Calculated properties

r2SCAN+rVV10 with HSE06 band edges run on PrCsS2 (R-3m, No. 166), F substitutional on S (F_{S}), growth conditions giving the lowest defect formation energy (remark: further charges may be stable) finished: defect formation energy E^f for a mid-gap Fermi level = -0.53 eV
r2SCAN+rVV10 with HSE06 band edges run on CsNiCl3-type CdCsBr3, Ag substitutional on Cd (Ag_{Cd}), growth conditions giving the lowest defect formation energy finished: defect formation energy E^f for a mid-gap Fermi level = 0.40 eV
r2SCAN+rVV10 with HSE06 band edges run on SrSb2F12 (P-1, No. 2), O substitutional on F (O_{F}), 2i, frac. coords. 0.44 0.79 0.09, growth conditions minimizing the defect's E_form finished: defect formation energy E^f for a mid-gap Fermi level = 1.98 eV
r2SCAN with HSE06 band edges run on zincblende ZnS (F-43m, No. 216), Al substitutional on Zn (Al_{Zn}), growth conditions giving the lowest defect formation energy (remark: further charges may be stable) finished: defect formation energy E^f for a mid-gap Fermi level = -0.31 eV
r2SCAN+rVV10 with HSE06 band edges run on ZrAc2Cs2Se6 (C2/m, No. 12), Ac vacancy (V_{Ac}), growth conditions giving the lowest defect formation energy (remark: further charges may be stable) finished: defect formation energy E^f for a mid-gap Fermi level = 2.15 eV
r2SCAN with HSE06 band edges run on monoclinic ZrO2, interstitial H (H_{i}), growth conditions giving the lowest defect formation energy finished: defect formation energy E^f for a mid-gap Fermi level = 0.69 eV
r2SCAN+rVV10 with HSE06 band edges run on Au2Se3O10 (Cmc21, No. 36), Au vacancy (V_{Au}), equilibrated with the crystal's decomposition phases finished: defect formation energy E^f for a mid-gap Fermi level = 3.17 eV
r2SCAN with HSE06 band edges run on BiAgSCl2 (Cmcm, No. 63), Ni substitutional on Bi (Ni_{Bi}), growth conditions giving the lowest defect formation energy finished: defect formation energy E^f for a mid-gap Fermi level = 1.13 eV
r2SCAN+rVV10 with HSE06 band edges run on Ba2SeS (R-3m, No. 166), Ba vacancy (V_{Ba}), growth conditions giving the lowest defect formation energy (remark: further charges may be stable) finished: defect formation energy E^f for a mid-gap Fermi level = 1.47 eV
r2SCAN with HSE06 band edges run on Sn3GeO8 (Immm, No. 71), Ge vacancy (V_{Ge}), growth conditions giving the lowest defect formation energy (remark: further charges may be stable) finished: defect formation energy E^f for a mid-gap Fermi level = 8.61 eV
r2SCAN+rVV10 with HSE06 band edges run on In3Sc2YSe6 (C2/m, No. 12), F substitutional on Se (F_{Se}), 4i, frac. coords. 0.28 0 0.8, growth conditions minimizing the defect's E_form finished: defect formation energy E^f for a mid-gap Fermi level = 1.63 eV
r2SCAN+rVV10 with HSE06 band edges run on trigonal Se, As on a lattice site (As_{Se}), growth conditions giving the lowest defect formation energy finished: defect formation energy E^f for a mid-gap Fermi level = 0.61 eV